Calculated properties

compound, symmetry, method, remark, result
Co5CuTi6, Immm, r2SCAN, -, magnetic moment 0.3 μ_B/atom
KNO3(11-20) deposited on SmSF(001), -, r2SCAN+rVV10, -, work of separation 0.45 J m-2; shortest interatomic distance across the interface 2.46 Å; interface dipole -1.71 eV
Cu2HgSnTe4, I-42m, "r2SCAN, harmonic", -, 1D u_rms(Sn) at 298 K (r2SCAN) 0.1113 Å
lead nickel tungstate, Fm-3m, r2SCAN+U, has imaginary modes, frequency of the most unstable phonon mode -130 cm-1; max. phonon frequency 849 cm-1
Ge4TaV4Zr3, I4mm, HSE06, -, cell volume per atom 16 Å^3/atom
GdO6Pb2Sb, C2/m, r2SCAN, -, hole effective mass along the b axis 1.1 m₀; hole effective mass mh* at 6° from [100] 1.5 m₀; hole effective mass at 6 degrees from the direction perpendicular to the ab plane 3.2 m₀
Al2Cu2GeO6, C2/m, SevenNet-l3i5 (machine-learned potential), -, Hill-averaged shear modulus GH 52.00 GPa; E_VRH 137.6 GPa; Voigt-Reuss-Hill Poisson ratio ν_VRH 0.323; polycrystalline longitudinal sound velocity 6.540 km s⁻¹; S-wave velocity of the polycrystalline material 3.347 km s⁻¹; Debye temperature from elastic wave velocities 496.4 K
Ac2CsIO8, P2/m, r2SCAN + spin-orbit coupling, -, SOC-induced valence-band spin splitting 0.00 meV; spin-splitting parameter α of the valence band 0.00 eV Å; energy separation of the spin-split conduction bands 0.00 meV; spin-splitting strength α in the conduction band 0.00 eV Å